Computed values

At the DFT (r2SCAN) level, BiDyBa2O6 (space group #225) (remark: 4f levels left out) shows a bandgap pressure coefficient αP of 77.2 meV/GPa, a theoretical bandgap volume deformation potential αV of -10.1 eV, a theoretical logarithmic volume derivative of the minimum direct bandgap of -10.1 eV and a bulk modulus of 131 GPa.

At the DFT (r2SCAN) level, KSbF4 (space group #59) shows a bandgap pressure coefficient αP of -35.4 meV/GPa, a theoretical bandgap volume deformation potential αV of 0.71 eV, a theoretical logarithmic volume derivative of the minimum direct bandgap of 1.73 eV and a bulk modulus of 20.1 GPa.

At the r2SCAN+rVV10 level, BaAu2SnS4 (space group C2221) shows a bandgap pressure coefficient αP of -134 meV/GPa, a theoretical bandgap volume deformation potential αV of 4.62 eV, a theoretical logarithmic volume derivative of the minimum direct bandgap of 3.39 eV and a bulk modulus of 34.4 GPa.

At the r2SCAN+rVV10 level, AuKCl4 (space group #14) shows a bandgap pressure coefficient αP of -89.3 meV/GPa, a theoretical bandgap volume deformation potential αV of 1.43 eV, a theoretical logarithmic volume derivative of the minimum direct bandgap of 1.43 eV and a bulk modulus of 16.0 GPa.

According to DFT (r2SCAN), PtRb2H6 (space group #225) has a bandgap pressure coefficient αP of -55.1 meV/GPa, a theoretical bandgap volume deformation potential αV of 0.89 eV, a theoretical logarithmic volume derivative of the minimum direct bandgap of 0.93 eV and a bulk modulus of 16.2 GPa.

At the r2SCAN+rVV10 level, BiCa3P (space group #62) shows a bandgap pressure coefficient αP of 56.5 meV/GPa, a theoretical bandgap volume deformation potential αV of -2.34 eV, a theoretical logarithmic volume derivative of the minimum direct bandgap of -2.34 eV and a bulk modulus of 41.3 GPa.

At the DFT (r2SCAN) level, Ba2SiO4 (space group #11) shows a bandgap pressure coefficient αP of 246 meV/GPa, a theoretical bandgap volume deformation potential αV of -6.90 eV, a theoretical logarithmic volume derivative of the minimum direct bandgap of -7.41 eV and a bulk modulus of 28.0 GPa.

According to DFT (r2SCAN), SnTiZr2O8 (space group #3) has a bandgap pressure coefficient αP of 25.2 meV/GPa, a theoretical bandgap volume deformation potential αV of -4.63 eV, a theoretical logarithmic volume derivative of the minimum direct bandgap of -3.46 eV and a bulk modulus of 184 GPa.

At the r2SCAN+U level, NiGdO2 (space group #12) shows a bandgap pressure coefficient αP of 4.8 meV/GPa, a theoretical bandgap volume deformation potential αV of -0.55 eV, a volume dependence of the magnetic moment, ∂ln m/∂ln V of 0.04 and a bulk modulus of 115 GPa.

At the DFT (r2SCAN) level, Al12CaSi4O27 (space group #147) shows a bandgap pressure coefficient αP of 46.2 meV/GPa, a theoretical bandgap volume deformation potential αV of -10.4 eV, a theoretical logarithmic volume derivative of the minimum direct bandgap of -11.6 eV and a bulk modulus of 225 GPa.

According to DFT (r2SCAN), Na5Tb4Si4O16F (space group I-4) (remark: 4f levels left out) has a bandgap pressure coefficient αP of 59.8 meV/GPa, a theoretical bandgap volume deformation potential αV of -7.01 eV, a theoretical logarithmic volume derivative of the minimum direct bandgap of -7.24 eV and a bulk modulus of 117 GPa.

At the r2SCAN+U level, CrP3O9 (space group P-6c2) shows a bandgap pressure coefficient αP of 59.4 meV/GPa, a theoretical bandgap volume deformation potential αV of -3.53 eV, a volume dependence of the magnetic moment, ∂ln m/∂ln V of 0.00 and a bulk modulus of 59.5 GPa.

According to r2SCAN+rVV10, AgBi2Cl8 (space group P-1) has a bandgap pressure coefficient αP of -62.1 meV/GPa, a theoretical bandgap volume deformation potential αV of 0.60 eV, a theoretical logarithmic volume derivative of the minimum direct bandgap of 0.54 eV, a volume dependence of the magnetic moment, ∂ln m/∂ln V of 0.77 and a bulk modulus of 9.6 GPa.

At the r2SCAN+rVV10 level, C30H32Cl2Cu2N6O2S2 (space group #12) shows a bandgap pressure coefficient αP of -8.4 meV/GPa, a theoretical bandgap volume deformation potential αV of 0.11 eV, a theoretical logarithmic volume derivative of the minimum direct bandgap of 0.16 eV and a bulk modulus of 13.4 GPa.

According to DFT (r2SCAN), YbRbO2 (space group #166) has a bandgap pressure coefficient αP of 3.0 meV/GPa, a theoretical bandgap volume deformation potential αV of -0.27 eV, a theoretical logarithmic volume derivative of the minimum direct bandgap of -0.97 eV, a volume dependence of the magnetic moment, ∂ln m/∂ln V of 0.02 and a bulk modulus of 90.4 GPa.

At the r2SCAN+rVV10 level, BaGaSb3 (space group Cc) shows a bandgap pressure coefficient αP of -49.3 meV/GPa, a theoretical bandgap volume deformation potential αV of 1.56 eV, a theoretical logarithmic volume derivative of the minimum direct bandgap of 0.43 eV and a bulk modulus of 31.6 GPa.